Q: What does r2SCAN+rVV10 give for amorphous Si0.693C0.307:H (25 at.% H, 2.187 g/cm3) (remark: a learned potential made the glass)?
A: The isotropic pressure is -1.2 GPa.